Computed values

Formula & Symmetry & Method & Result \\
\hline
CuNi & P6$_{3}$/mmc & DFT-r2SCAN & E_above_hull 49 meV atom⁻¹; cohesive energy E$_{c}$ 4.22 eV/atom; DOS at the Fermi level 0.58 per eV per atom; bare linear specific-heat coefficient γ$_{b}$ 2.74 mJ/(mol K²); ρ 9.32 g cm⁻³ \\
PdRhCa$_{2}$P$_{2}$ & Pmc2$_{1}$ & DFT-r2SCAN & E_above_hull 10 meV atom⁻¹; cohesive energy E$_{c}$ 4.55 eV/atom; DOS at the Fermi level 0.44 per eV per atom; bare linear specific-heat coefficient γ$_{b}$ 6.24 mJ/(mol K²); ρ 4.98 g cm⁻³ \\
Pd$_{6}$CoV$_{2}$ & Fmmm & DFT-r2SCAN & E_above_hull 23 meV atom⁻¹; cohesive energy E$_{c}$ 4.52 eV/atom; DOS at the Fermi level 0.67 per eV per atom; bare linear specific-heat coefficient γ$_{b}$ 14.22 mJ/(mol K²); ρ 10.36 g cm⁻³ \\
Zn$_{6}$Ca$_{2}$Ba & P6/mmm & DFT-r2SCAN & E_above_hull 58 meV atom⁻¹; cohesive energy E$_{c}$ 1.90 eV/atom; DOS at the Fermi level 0.60 per eV per atom; bare linear specific-heat coefficient γ$_{b}$ 12.69 mJ/(mol K²); ρ 4.72 g cm⁻³ \\
InPd$_{2}$Mg & Fm-3m & DFT-r2SCAN & E_above_hull 0.0 meV atom⁻¹; cohesive energy E$_{c}$ 3.78 eV/atom; DOS at the Fermi level 0.35 per eV per atom; bare linear specific-heat coefficient γ$_{b}$ 3.32 mJ/(mol K²); ρ 8.81 g cm⁻³ \\
ZnPdBaSi$_{2}$ & I-4m2 & DFT-r2SCAN & E_above_hull 68 meV atom⁻¹; cohesive energy E$_{c}$ 3.88 eV/atom; DOS at the Fermi level 0.38 per eV per atom; bare linear specific-heat coefficient γ$_{b}$ 4.40 mJ/(mol K²); ρ 6.06 g cm⁻³ \\
Cu$_{2}$Pd$_{7}$Ba$_{3}$ & R-3m & DFT-r2SCAN & E_above_hull 0.0 meV atom⁻¹; cohesive energy E$_{c}$ 4.07 eV/atom; DOS at the Fermi level 0.18 per eV per atom; bare linear specific-heat coefficient γ$_{b}$ 5.2 mJ/(mol K²); ρ 8.97 g cm⁻³ \\
Ca6Bi3O & Cmc21 & r2SCAN+rVV10 & E_above_hull 160 meV atom⁻¹; cohesive energy E$_{c}$ 3.73 eV/atom; DOS at the Fermi level 0.31 per eV per atom; bare linear specific-heat coefficient γ$_{b}$ 7.4 mJ/(mol K²); ρ 4.45 g cm⁻³; formation energy E$_{f}$ calculated with spin–orbit coupling (SOC) -1.335 eV/atom \\